DFT results

C₁₀H₈CdN₂O₂S₂ (space group P2₁/c, #14) by r²SCAN+rVV10 → shear modulus G 6.2 GPa, modulus of elasticity 16.5 GPa, Poisson's ratio ν 0.34, D_calc 2.17 g/cm^3, K 16.7 GPa, universal elastic anisotropy index 2.0
ordered BaBr₁.₅Cl₀.₅ (space group Pn-3m, #224) by DFT-HSE06 → computed minimum direct energy gap 5.97 eV, computed band-gap energy (incl. SOC) 5.91 eV
Pd3PtZn2 (space group P4/mmm) by HSEsol → computed bandgap 0.0 eV
YTlP₂Se₆ (space group P2₁, #4) by r²SCAN+rVV10 → electric field gradient Vzz at Tl 4.88 ×10²¹ V/m², EFG asymmetry parameter η at the Tl site 0.20, electric field gradient Vzz at Y 2.67 ×10²¹ V/m², EFG asymmetry parameter η at the Y site 0.98
single-layer WS₂ in contact with IrO₂(110) by r²SCAN+rVV10 → unrelaxed separation energy per unit area 0.577 J m⁻², interlayer distance 2.148 Å, WF of the contact 6.014 eV, vacuum-level shift ΔE_vac upon sheet adsorption -0.663 eV
AgCuPd₃ (space group P-1, #2) by DFT-r2SCAN → formation energy -0.1 eV per atom
Ga₈Fe₄Zr (space group I4/mmm, #139) by DFT-HSE06 → computed bandgap 0.0 eV
MoSTe on SnS2 by r²SCAN+rVV10 with HSE06 band edges (remark: unreliable, as it has next to no gap) → electron barrier from SnS₂ into MoSTe 1.077 eV
(100)-oriented Cu₂MgGeSe₄ surface (space group I-42m, #121), 5.7 Å thick layer by DFT-HSE06 → surface energy γ 0.4 J m⁻²
UMn₂CdO₆ (space group R3, #146) by r²SCAN+U → mean atomic volume 13 A^3/atom
Al₆Fe₄MnCd₄S₂₀ (space group C2, #5) by DFT-r2SCAN → D_calc 3.23 g/cm^3, signed distance to the hull of all other phases (positive above) 26 meV atom⁻¹, E_coh 3.99 eV per atom
ZnSc4Se2S (space group P2/m) by DFT-r2SCAN → plasma frequency 2.78 eV, rms Fermi velocity ⟨v_F²⟩^(1/2) 4.12 ×10⁵ m/s, resistivity–mean free path product (ρλ) 27.5 ×10⁻¹⁶ Ω m², lowest free-carrier plasma energy 2.47 eV, Drude plasma energy (maximum over directions) 2.97 eV, product of resistivity and electron mean free path along the most favourable axis 24.5 ×10⁻¹⁶ Ω m²
Eu(OH)Cl (space group P63mc) by DFT-HSE06 → computed bandgap 2.5 eV
(001)-oriented GdSi surface (space group Pnma, #62), terminated by GdSi over GdSi by DFT-r2SCAN → local magnetic moment of the topmost Gd atoms 7.13 μ_B
ZnCd₂Se₃ (space group Pnma, #62), Na_{Cd} center by r²SCAN+rVV10, against HSE06's band edges → acceptor CTL w.r.t. VBM 0.32 eV, deepest defect level measured from the nearest band edge 0.32 eV
ordered Ge₀.₅Si₀.₅O₂ (space group P3₁21, #152) by DFT-r2SCAN → maximum longitudinal piezoelectric modulus e 0.22 C/m2, maximum longitudinal piezoelectric coefficient d33* 4.0 pC/N, largest shear piezoelectric modulus d 8.1 pC/N, magnitude of dh 0.0 pC/N, maximum longitudinal g coefficient 85.3 mV m/N, highest electromechanical coupling constant K² (thickness mode) 1.5 %
Cd₂Mg₂TeSe₃ (space group C2, #5), F_{Te} center, Δμ at the growth limit of lowest defect ΔHf by r²SCAN+rVV10 with HSE06 band edges (remark: further charges may be stable) → defect formation energy at mid-gap 1.07 eV
GeF₂ (space group Pnma, #62), n-type carriers by HSE06 with spin–orbit coupling → Seebeck coefficient (1e+18 cm⁻³ doping, 900 K) -694 uV/K, Seebeck coefficient (1e+19 cm⁻³ doping, 900 K) -495 uV/K, Seebeck coefficient (1e+20 cm⁻³ doping, 900 K) -300 uV/K, Seebeck coefficient (1e+21 cm⁻³ doping, 900 K) -124 uV/K
YbNi5 (space group P6/mmm) by DFT-r2SCAN → magnetic moment at the Yb site 0.40 μ_B
MoTi₂Nb₂Ta (space group Cmmm, #65) by MACE-MPA-0 (machine-learned potential) → min. optical phonon freq. at Γ (imag. as negative) -39.42 cm-1
AuAsSe4 (space group P-1) by r²SCAN+rVV10 → Pugh ratio (K/G) 1.95, P-wave velocity VP 2.24 km s⁻¹, sound velocity vT (shear mode) 1.24 km s⁻¹, average speed of sound 1.38 km s⁻¹, Debye temp. 133 K, theoretical minimum κL 0.28 W/m·K
ordered Ge₀.₇₅Si₀.₂₅C (space group P-6m2, #187), +2% uniaxial deformation along [11-20], cell otherwise fixed by r²SCAN+rVV10 → ⟨dNN⟩ 1.849 Å, shortest Si nearest-neighbour distance 1.846 Å, first-shell Si bond distance (max.) 1.862 Å
Zn₂Cu₄Ca₃ (space group C2/m, #12) by DFT-r2SCAN → ħω_p (intraband, unscreened) 4.96 eV, minimum unscreened plasma energy over polarizations 4.09 eV, energy of the lowest-lying plasmon 11.24 eV, plasmonic figure of merit −ε′/ε″ at 633 nm 1.0, solar absorptance of an opaque sample 28 %, daylight transmission at 10 nm thickness 35 %
TaVGe₄ (space group C2/m, #12) by DFT-PBEsol → min. optical phonon freq. at Γ (imag. as negative) 132.8 cm-1